Calculated properties

According to r2SCAN, Fr3OsO4 in I4/mmm has a magnetization of 0.059 T.
At the r2SCAN level, TiCoPtAl in F-43m shows a magnetization of 0.42 T and an electron spin polarisation at ε_F of 94 %.
At the r2SCAN level, Sr6Rh2Sn in Immm shows a magnetization of 0.044 T and an electron spin polarisation at ε_F of -43 %.
According to r2SCAN, Fe6NiPt in Cmmm has a magnetization of 2.19 T and an electron spin polarisation at ε_F of -49 %.
At the r²SCAN+rVV10 level, K3LiPu2Se6 in C2/m shows a magnetization of 0.27 T.